Computed values

At the AMSET without the carriers' screening of phonons (r2SCAN's bands fitted to HSE06's, without spin-orbit coupling) level, CdAlBiTe (R3m) (temperature: 600, bands: hse06, carriers: electrons, doping: 19) shows a share of polar phonons in the pure crystal's scattering of electrons at 600 K of 92 %, a rate at which polar phonons scatter electrons in the pure crystal at 600 K of 15.0 per ps and a Seebeck coefficient with 10¹⁹ electrons per cm³ at 600 K by AMSET of -75 μV/K.